Calculated properties

We ran r2SCAN+rVV10 on ErSCl (Pmmn, No. 59) and found that its basal spacing of the crystal is 7.42 Å and its shortest interlayer contact is 3.69 Å.
We ran r2SCAN+rVV10 on SnTe3 (Cmcm) and found that its basal spacing of the crystal is 13.53 Å and its shortest interlayer contact is 4.11 Å.
We ran r2SCAN+U+rVV10 on NaMnCl4 (C2/c) and found that its basal spacing of the crystal is 5.64 Å and its shortest interlayer contact is 3.49 Å.
We ran r2SCAN+rVV10 on monoclinic C4H5DyN2O7S (No. 14) and found that its basal spacing of the crystal is 10.53 Å and its shortest interlayer contact is 2.19 Å.